First-principles data

At the r2SCAN meta-GGA level, Re5Al8 [I4/mmm] shows a shear modulus G of 95 GPa and a Young's modulus E of 245 GPa.
According to r2SCAN+rVV10, Na2ZrTeSe2 [C2/m] has a formation energy per atom of -1.39 eV per atom.